First-principles data

r2SCAN+rVV10 run on LiMgPdSn-type FeCoRuSi(110) slab finished: electron work function = 4.85 eV
r²SCAN run on antifluorite Li2Se (Fm-3m), (110) surface, ending in Li2Se over Li2Se finished: outward displacement of the outermost Li atoms relative to the slab centre = -0.14 angstrom, outward displacement of the outermost Se atoms relative to the slab centre = -0.03 angstrom
r2SCAN+U run on PbMnO(BO3) (Pnma, orthorhombic), calculated at 600 K finished: lattice thermal conductivity (kL) = 1.5 W/(m·K), isotope-pure lattice thermal conductivity (LTC) = 1.6 W/(m·K), lattice thermal conductivity at a grain size of 100 nm = 1.4 W/(m·K), thermal diffusivity α (lattice only) = 0.52 mm²/s, constant-volume volumetric heat capacity ρc_v = 2.92 MJ/(m³ K), mode-heat-capacity-weighted average anharmonic linewidth as a percentage of frequency = 5.3
r2SCAN+U run on Li3VO4 (lithium orthovanadate) (I-42m, tetragonal) finished: enthalpy of formation = -2.48 eV/atom